DFT results

Crystal; Space group; Case; Functional; Remark; Result
Mg3Al2Se6; R3; at 300 K; r2SCAN+rVV10; -; "cubic anharmonicity of the forces at classical thermal amplitudes as a percentage of the harmonic term 20; percentage share of four-phonon interactions in the scattering of heat-conducting phonons 8; percentage contribution of tunneling to thermal conductivity 2"
NaTmS2O8; No. 11; at 300 kelvin; r²SCAN; -; "cubic anharmonicity of the forces at classical thermal amplitudes as a percentage of the harmonic term 12; percentage share of four-phonon interactions in the scattering of heat-conducting phonons 19; percentage contribution of tunneling to thermal conductivity 18"
CdI2-type VI2; P-3m1; at 300 K; r2SCAN+U+rVV10; -; "cubic anharmonicity of the forces at classical thermal amplitudes as a percentage of the harmonic term 20; percentage share of four-phonon interactions in the scattering of heat-conducting phonons 10; percentage contribution of tunneling to thermal conductivity 0.00"
ErKO2; No. 166; at 300 kelvin; r²SCAN; -; "cubic anharmonicity of the forces at classical thermal amplitudes as a percentage of the harmonic term 18; percentage share of four-phonon interactions in the scattering of heat-conducting phonons 8; percentage contribution of tunneling to thermal conductivity 1"
InCu2BSe4; No. 82; at 600 kelvin; r²SCAN; -; "cubic anharmonicity of the forces at classical thermal amplitudes as a percentage of the harmonic term 27; percentage share of four-phonon interactions in the scattering of heat-conducting phonons 19; percentage contribution of tunneling to thermal conductivity 12"
GaAs (gallium arsenide); No. 136; at 300 kelvin; r2SCAN+rVV10; -; "cubic anharmonicity of the forces at classical thermal amplitudes as a percentage of the harmonic term 18; percentage share of four-phonon interactions in the scattering of heat-conducting phonons 11; percentage contribution of tunneling to thermal conductivity 0.00"
As2O3 (arsenic(III) oxide); No. 4; at 300 kelvin; r2SCAN+rVV10; -; "cubic anharmonicity of the forces at classical thermal amplitudes as a percentage of the harmonic term 15; percentage share of four-phonon interactions in the scattering of heat-conducting phonons 33; percentage contribution of tunneling to thermal conductivity 19"
ordered MgSn0.5Ge0.5N2; No. 31; at 300 kelvin; r²SCAN; -; "cubic anharmonicity of the forces at classical thermal amplitudes as a percentage of the harmonic term 15; percentage share of four-phonon interactions in the scattering of heat-conducting phonons 2; percentage contribution of tunneling to thermal conductivity 0.00"
GaAgTeSe; No. 9; at 300 kelvin; r2SCAN+rVV10; -; "cubic anharmonicity of the forces at classical thermal amplitudes as a percentage of the harmonic term 22; percentage share of four-phonon interactions in the scattering of heat-conducting phonons 26; percentage contribution of tunneling to thermal conductivity 11"
In2BaSe4; No. 97; at 600 kelvin; r2SCAN+rVV10; -; "cubic anharmonicity of the forces at classical thermal amplitudes as a percentage of the harmonic term 29; percentage share of four-phonon interactions in the scattering of heat-conducting phonons 17; percentage contribution of tunneling to thermal conductivity 13"
GaNbO4 (gallium niobate); No. 12; at 600 kelvin; r²SCAN; -; "cubic anharmonicity of the forces at classical thermal amplitudes as a percentage of the harmonic term 18; percentage share of four-phonon interactions in the scattering of heat-conducting phonons 10; percentage contribution of tunneling to thermal conductivity 17"
CaB12H12 (calcium dodecahydro-closo-dodecaborate); No. 15; at 300 kelvin; r²SCAN; -; cubic anharmonicity of the forces at classical thermal amplitudes as a percentage of the harmonic term 15
Y6PtO12; R-3; at 600 K; r²SCAN; -; "cubic anharmonicity of the forces at classical thermal amplitudes as a percentage of the harmonic term 23; percentage share of four-phonon interactions in the scattering of heat-conducting phonons 13; percentage contribution of tunneling to thermal conductivity 29"
SnLa2S5; No. 55; at 600 kelvin; r²SCAN; -; "cubic anharmonicity of the forces at classical thermal amplitudes as a percentage of the harmonic term 24; percentage share of four-phonon interactions in the scattering of heat-conducting phonons 16; percentage contribution of tunneling to thermal conductivity 22"
NbSnScO6; No. 102; at 600 kelvin; r²SCAN; -; "cubic anharmonicity of the forces at classical thermal amplitudes as a percentage of the harmonic term 20; percentage share of four-phonon interactions in the scattering of heat-conducting phonons 9; percentage contribution of tunneling to thermal conductivity 16"
Tb2BaO4; No. 62; at 300 kelvin; r²SCAN; -; "cubic anharmonicity of the forces at classical thermal amplitudes as a percentage of the harmonic term 16; percentage share of four-phonon interactions in the scattering of heat-conducting phonons 6; percentage contribution of tunneling to thermal conductivity 7"
P (phosphorus); No. 164; at 300 kelvin; r2SCAN+rVV10; -; "cubic anharmonicity of the forces at classical thermal amplitudes as a percentage of the harmonic term 14; percentage share of four-phonon interactions in the scattering of heat-conducting phonons 13; percentage contribution of tunneling to thermal conductivity 0.00"
AgNaCs2F6; No. 225; at 300 kelvin; r²SCAN; -; "cubic anharmonicity of the forces at classical thermal amplitudes as a percentage of the harmonic term 29; percentage share of four-phonon interactions in the scattering of heat-conducting phonons 12; percentage contribution of tunneling to thermal conductivity 11"
CuCrO2 (cuprous chromite); No. 166; at 300 kelvin; r2SCAN+U; -; "cubic anharmonicity of the forces at classical thermal amplitudes as a percentage of the harmonic term 16; percentage share of four-phonon interactions in the scattering of heat-conducting phonons 18; percentage contribution of tunneling to thermal conductivity 0.00"
scheelite-type barium tungstate; -; at 300 kelvin; r²SCAN; -; "cubic anharmonicity of the forces at classical thermal amplitudes as a percentage of the harmonic term 15; percentage share of four-phonon interactions in the scattering of heat-conducting phonons 10; percentage contribution of tunneling to thermal conductivity 9"
SrAl2Si2O8 (strontium aluminosilicate); No. 165; at 300 kelvin; r²SCAN; -; "cubic anharmonicity of the forces at classical thermal amplitudes as a percentage of the harmonic term 13; percentage share of four-phonon interactions in the scattering of heat-conducting phonons 7; percentage contribution of tunneling to thermal conductivity 5"
VO2 (vanadium dioxide); No. 61; at 600 kelvin; r2SCAN+U; These force constants put the top of the spectrum at 813 cm⁻¹, where frozen waves give 856, so the fit is doubtful; "cubic anharmonicity of the forces at classical thermal amplitudes as a percentage of the harmonic term 20; percentage share of four-phonon interactions in the scattering of heat-conducting phonons 6; percentage contribution of tunneling to thermal conductivity 15"
olivine FeMgSiO4; -; at 300 kelvin; r2SCAN+U; -; "cubic anharmonicity of the forces at classical thermal amplitudes as a percentage of the harmonic term 14; percentage share of four-phonon interactions in the scattering of heat-conducting phonons 5; percentage contribution of tunneling to thermal conductivity 8"
AuRbBr2Cl2; No. 15; at 300 kelvin; r2SCAN+rVV10; -; "cubic anharmonicity of the forces at classical thermal amplitudes as a percentage of the harmonic term 21; percentage share of four-phonon interactions in the scattering of heat-conducting phonons 16; percentage contribution of tunneling to thermal conductivity 30"
PtPdS2; No. 47; at 600 kelvin; r²SCAN; -; "cubic anharmonicity of the forces at classical thermal amplitudes as a percentage of the harmonic term 20; percentage share of four-phonon interactions in the scattering of heat-conducting phonons 16; percentage contribution of tunneling to thermal conductivity 0.00"
AlNaK2As2; No. 72; at 300 kelvin; r2SCAN+rVV10; -; "cubic anharmonicity of the forces at classical thermal amplitudes as a percentage of the harmonic term 23; percentage share of four-phonon interactions in the scattering of heat-conducting phonons 10; percentage contribution of tunneling to thermal conductivity 5"
C6H6NO8PrS; No. 2; at 300 kelvin; r2SCAN+rVV10; -; "cubic anharmonicity of the forces at classical thermal amplitudes as a percentage of the harmonic term 13; percentage share of four-phonon interactions in the scattering of heat-conducting phonons 17; percentage contribution of tunneling to thermal conductivity 20"
GeSb2Se4; No. 160; at 300 kelvin; r2SCAN+rVV10; -; "cubic anharmonicity of the forces at classical thermal amplitudes as a percentage of the harmonic term 19; percentage share of four-phonon interactions in the scattering of heat-conducting phonons 9; percentage contribution of tunneling to thermal conductivity 19"
CaUO4; R-3m; at 300 K; r²SCAN; -; "cubic anharmonicity of the forces at classical thermal amplitudes as a percentage of the harmonic term 13; percentage share of four-phonon interactions in the scattering of heat-conducting phonons 4; percentage contribution of tunneling to thermal conductivity 3"
Cr5KS8; No. 12; at 300 kelvin; r²SCAN; -; "cubic anharmonicity of the forces at classical thermal amplitudes as a percentage of the harmonic term 16; percentage share of four-phonon interactions in the scattering of heat-conducting phonons 18; percentage contribution of tunneling to thermal conductivity 5"
CdGa4Sb4S; R3m; at 600 K; r2SCAN+rVV10; -; "cubic anharmonicity of the forces at classical thermal amplitudes as a percentage of the harmonic term 26; percentage share of four-phonon interactions in the scattering of heat-conducting phonons 28; percentage contribution of tunneling to thermal conductivity 2"
USrP2S8; No. 135; at 600 kelvin; r2SCAN+rVV10; -; "cubic anharmonicity of the forces at classical thermal amplitudes as a percentage of the harmonic term 24; percentage share of four-phonon interactions in the scattering of heat-conducting phonons 13; percentage contribution of tunneling to thermal conductivity 21"